DFT results

At the r²SCAN with spin-orbit coupling level, half-Heusler titanium nickel tin shows a split-off energy Δ0 at the VBM in r²SCAN of 0.027 eV, a VB-edge spin splitting Δv from r2SCAN of 0.000 meV, a r²SCAN spin-splitting energy ΔE at the CBM of 4 meV, a Rashba parameter at the conduction band minimum (r2SCAN) of 0.17 eV Å and a uniaxial spin fraction at the CB edge (r2SCAN) of 50 %. According to r²SCAN with spin-orbit coupling, tetragonal lithium indium telluride (LiInTe2) [P-4m2, #115] has a split-off energy Δ0 at the VBM in r²SCAN of 0.820 eV, a VB-edge spin splitting Δv from r2SCAN of 3 meV, a r2SCAN Rashba coefficient αR at the valence band maximum of 0.23 eV Å, a r²SCAN spin-splitting energy ΔE at the CBM of 3 meV and a Rashba parameter at the conduction band minimum (r2SCAN) of 0.28 eV Å. According to r²SCAN with spin-orbit coupling, cubic AlO6SbSr2 [Fm-3m, #225] has a split-off energy Δ0 at the VBM in r²SCAN of 0.019 eV, a VB-edge spin splitting Δv from r2SCAN of 0.000 meV, a r2SCAN Rashba coefficient αR at the valence band maximum of 0.00 eV Å, a r²SCAN spin-splitting energy ΔE at the CBM of 0.000 meV and a Rashba parameter at the conduction band minimum (r2SCAN) of 0.00 eV Å. According to r²SCAN with spin-orbit coupling, chalcopyrite zinc germanium arsenide has a split-off energy Δ0 at the VBM in r²SCAN of 0.300 eV, a VB-edge spin splitting Δv from r2SCAN of 1 meV, a r2SCAN Rashba coefficient αR at the valence band maximum of 0.17 eV Å, a proportion of spin along one axis at the top of the valence band (r2SCAN meta-GGA) of 50 % and an overall proportion of VBM spin polarization along one axis from r2SCAN of 50 %.